When AgCl6ScZn (space group #163) is calculated with r2SCAN with spin–orbit coupling, the r2SCAN gap with the coupling is 3.14 eV.
We ran r2SCAN with spin–orbit coupling on Cd4MgSe5 (space group #82) and found that its r2SCAN gap with the coupling is 1.39 eV.
When AsCa4Cl5 (space group #12) is calculated with r2SCAN with spin–orbit coupling, the r2SCAN gap with the coupling is 2.03 eV.
When Li2ThSb2 (space group P-3m1) is calculated with r2SCAN with spin–orbit coupling, the r2SCAN gap with the coupling is 0.65 eV.
We ran r2SCAN with spin–orbit coupling on Pd2Te3 (space group #63) and found that its r2SCAN gap with the coupling is 0.33 eV.
When CsO2PS (space group #2) is calculated with r2SCAN with spin–orbit coupling, the r2SCAN gap with the coupling is 4.86 eV.
When AsCa3P2 (space group #189) is calculated with r2SCAN with spin–orbit coupling, the r2SCAN gap with the coupling is 0.48 eV.
We ran r2SCAN with spin–orbit coupling on platinum tribromide (PtBr3) (space group #148) and found that its r2SCAN gap with the coupling is 1.05 eV.
When C4H3KO4 (space group Pbcm) is calculated with r2SCAN with spin–orbit coupling, the r2SCAN gap with the coupling is 3.39 eV.
When H3K2Na (space group #164) is calculated with r2SCAN with spin–orbit coupling, the r2SCAN gap with the coupling is 3.88 eV.
We ran r2SCAN with spin–orbit coupling on C16H18Cl2N2OZn (space group #2) and found that its r2SCAN gap with the coupling is 1.89 eV.
We ran r2SCAN with spin–orbit coupling on zinc selenite (ZnSeO3) (space group #61) and found that its r2SCAN gap with the coupling is 4.67 eV.